Calculated properties

Sr$_2$Na$_2$AsPO$_8$ in Amm2 / MACE-MPA-0 (machine-learned potential) / cell volume: 424.3 Å³ / number of atoms in the cell: 28
shcherbinaite (V$_2$O$_5$) / PET-OMAD-S (machine-learned potential) / volume of the unit cell: 179.8 Å³ / number of atoms in the cell: 14
ZrAgZn in P-6m2 / SevenNet-0 (machine-learned potential) / conventional cell volume (Z = 1): 55.88 Å³
RbAlGe$_2$O$_6$ in P-31m / r²SCAN+rVV10 / unit cell volume: 141.3 Å³ / number of formula units Z: 1
Zr$_3$Se$_5$ in P-1 / r²SCAN+rVV10 / unit-cell volume: 382.6 Å³ / number of atoms in the cell: 16 / volume per atom: 23.91 Å³
Co11Pb5 in Pm-3m / DFT (r2SCAN) / volume of the conventional unit cell (Z = 1): 238.1 Å³ / volume per atom: 14.88 Å³
Al$_2$PAs in Pm / DFT (PBE) / unit cell volume: 265.7 Å³ / number of formula units Z: 3
Ti4Ge2C3 in P-3m1 / DFT (r2SCAN) / cell volume: 112.3 Å³ / number of atoms in the cell: 9
AlGeTe in R-3m / r²SCAN+D4 / unit-cell volume (hexagonal axes, 18 atoms): 509.2 Å³
TiZrV$_2$Si$_2$ in I4mm / MACE-MPA-0 (machine-learned potential) / cell volume: 185.2 Å³ / number of formula units Z: 2 / volume per atom: 15.43 Å³
In$_5$GaN$_6$ in P3m1 / PET-MAD-S 1.6 (machine-learned potential) / unit cell volume (Z = 1): 178.3 Å³
Ti$_3$VO$_8$ in Immm / DFT (r2SCAN) / conventional cell volume: 247.0 Å³ / number of atoms in the cell: 24 / volume per atom: 10.29 Å³
LiV$_2$F$_6$ in R3 / r²SCAN+U / cell volume (hexagonal axes): 315.6 Å³ / number of formula units Z: 3
Ta$_5$W$_4$Cu in P4/mmm / DFT (PBEsol) / cell volume V: 161.8 Å³ / number of formula units Z: 1
BaPdO$_2$ in P4/mmm / DFT (r2SCAN) / unit cell volume (4 atoms): 63.56 Å³
Sn$_3$Ge$_5$ in P3m1 / DFT (PBE) / unit cell volume: 454.1 Å³ / number of formula units Z: 2
Hf$_2$Nb$_4$B$_2$C$_3$ in C2 / PET-OMat-S (machine-learned potential) / unit cell volume: 290.4 Å³ / number of atoms in the cell: 22
CuScOSe in P4/nmm / DFT (r2SCAN) / unit cell volume: 117.8 Å³ / number of atoms in the cell: 8 / volume per atom: 14.72 Å³
Sc$_2$TaVC$_4$ in P6$_3$/mmc / DFT (r2SCAN) / unit cell volume: 178.7 Å³ / number of atoms in the cell: 16 / volume per atom: 11.17 Å³
Sr$_2$LaSi in P4$_2$/n / DFT (r2SCAN) / unit cell volume (32 atoms): 1161 Å³ / volume per atom: 36.29 Å³
PdPtSi in Pnma / DFT (r2SCAN) / volume of the unit cell: 174.1 Å³ / number of formula units Z: 4
Cs2AgInCl6 double perovskite in Fm-3m, cubic / DFT (PBE) / cell volume V: 1209 Å³ / number of atoms in the cell: 40
ScGaAl$_6$N$_8$ in C2/m / PET-OMat-S (machine-learned potential) / unit cell volume (32 atoms): 289.1 Å³
In$_2$Ga$_3$Sb$_5$ in I-4m2 / vdW-DF-cx / volume of the unit cell: 639.0 Å³ / number of atoms in the cell: 20